Computed values

## monoclinic InTaO4
r2SCAN+rVV10 results
volume of the unit cell (12 atoms): 144.1 Å³

## Y2Sc3N5 (C2/m)
PET-OMat-S (machine-learned potential) results
volume of the unit cell (Z = 2): 257.1 Å³

## Ta2SbAsO10 (P-4)
r2SCAN+D3(BJ)-ATM results
volume of the unit cell (14 atoms): 177.3 Å³
volume per atom: 12.66 Å³

## MgTiMoO6 (R3)
r2SCANh results
volume of the unit cell (hexagonal axes): 308.3 Å³
number of atoms in the cell: 27

## MgZr (P-6m2)
PBE results
volume of the unit cell (Z = 1): 44.66 Å³

## MgPtAgIn (F-43m)
r2SCAN results
volume of the unit cell: 280.2 Å³
number of atoms in the cell: 16
volume per atom: 17.51 Å³

## NbBr5 (C2/m)
r2SCAN+D4 results
volume of the unit cell (Z = 4): 772.6 Å³

## Zr3SnO (Cmcm)
r2SCAN results
volume of the unit cell: 364.6 Å³
number of formula units Z: 4
volume per atom: 18.23 Å³

## Hf2TiSe3Te3 (P3m1)
r2SCAN+rVV10 results
volume of the unit cell (Z = 1): 242.9 Å³

## CsKCu4S4 (Cmmm)
r2SCAN results
volume of the unit cell: 410.6 Å³
number of atoms in the cell: 20
volume per atom: 20.53 Å³

## rocksalt GaTe (Fm-3m)
r2SCAN results
volume of the unit cell: 201.3 Å³
number of atoms in the cell: 8

## BaPdN (P42/mmc)
r2SCAN results
volume of the unit cell: 126.1 Å³
number of formula units Z: 2

## Sr2ZnTaO6 (R-3)
r2SCAN+D3 results
volume of the unit cell (hexagonal axes, 30 atoms): 373.5 Å³
volume per atom: 12.45 Å³

## InAlNbTe5 (P21/c)
r2SCAN+rVV10 results
volume of the unit cell (64 atoms): 2062 Å³

## PtNi5Al6 (Cmmm)
r2SCAN+rVV10 results
volume of the unit cell (24 atoms): 291.4 Å³

## ordered Zr0.25Ti0.75Si (Pm)
RPBE results
volume of the unit cell: 127.8 Å³
number of atoms in the cell: 8
volume per atom: 15.97 Å³

## Nb4NiP (P4/mcc)
PET-OMat-S (machine-learned potential) results
volume of the unit cell: 190.8 Å³
number of atoms in the cell: 12
volume per atom: 15.90 Å³

## Rb2Pb2Si4O11 (C2)
r2SCAN results
volume of the unit cell (Z = 2): 659.3 Å³

## Ta2OsPdSn2 (P-4m2)
r2SCAN+rVV10 results
volume of the unit cell: 118.6 Å³
number of formula units Z: 1

## TlNiAlF6 (P-31c)
PBE+U results
volume of the unit cell: 234.7 Å³
number of formula units Z: 2
volume per atom: 13.04 Å³

## BeTe (F-43m)
PBEsol results
volume of the unit cell: 176.6 Å³
number of atoms in the cell: 8
volume per atom: 22.08 Å³

## Ba2LuMn3O7 (Pmmm)
PBE+U results
volume of the unit cell: 186.2 Å³
number of formula units Z: 1
volume per atom: 14.32 Å³

## SnSiO4 (F-43m)
BLYP results
volume of the unit cell: 556.4 Å³
number of formula units Z: 4
volume per atom: 23.18 Å³

## Cr2SiO4 (Fddd)
rev-vdW-DF2 results
volume of the unit cell (Z = 8): 608.2 Å³

## La2Co2ZnCd (P-3m1)
r2SCAN+rVV10 results
remark: doubtful: a missing or small moment may come from starting with too little spin, or none
volume of the unit cell: 257.1 Å³
number of atoms in the cell: 12

## MgSiO2(TeO3) (C2/c)
r2SCAN+rVV10 results
volume of the unit cell (64 atoms): 808.3 Å³

## Ca2BiScO6 (P21/c)
r2SCAN results
volume of the unit cell (Z = 2): 257.0 Å³

## KSnP (P63mc)
r2SCAN+rVV10 results
volume of the unit cell (Z = 2): 174.2 Å³

## NpFeCoP2 (I-4m2)
r2SCAN results
volume of the unit cell: 146.9 Å³
number of atoms in the cell: 10

## Cd3In3Bi3SeS2 (Cm)
HSE06 results
volume of the unit cell: 779.8 Å³
number of atoms in the cell: 24

## Co3Al2B2 (Cmmm)
r2SCAN results
volume of the unit cell (Z = 2): 134.1 Å³
volume per atom: 9.576 Å³

## ZrSiO4 (Fmmm)
PBEsol results
volume of the unit cell: 1146 Å³
number of formula units Z: 8